## CaIrIn3Ga (space group Pmma, No. 51)
r2SCAN results
shortest Ir–In distance: 2.58 angstrom
shortest Ir–Ga distance: 2.69 angstrom
shortest Ca–Ir distance: 3.17 angstrom